First-principles data

According to r2SCAN, TiTa3V8 [#156] has an unscreened Drude plasma energy of 2.48 eV, a minimum unscreened ħω_p over polarizations of 2.22 eV, a first (lowest) plasmon energy of 20.27 eV, a fraction of incident sunlight absorbed by an opaque specimen of 37 %, a visible transmittance T_vis at a film thickness of 10 nm of 11 % and a width of the hyperbolic region of 0.00 eV.

At the r²SCAN+rVV10 level, Tl2Pu2HfSe6 [#12] shows a ⟨V_Bader⟩(Tl) of 31.9 Å³, a ⟨V_Bader⟩(Pu) of 21.5 Å³, a ⟨V_Bader⟩(Hf) of 13.6 Å³ and a ⟨V_Bader⟩(Se) of 34.4 Å³.